Computed values

Task: estimate the PBE+D3(BJ) result for ordered Ge0.5Si0.5C [P-6m2, #187] ([1-100] axis strained uniaxially by -2%) (remark: doubtful).
Answer: directionally averaged hole effective mass (harmonic mean) 0.534 m_e

Task: estimate the GLLB-SC result for Hg3Mg3Se5S [Cm, #8] (+1.5% (001) biaxial strain).
Answer: directionally averaged hole effective mass (harmonic mean) 0.280 m_e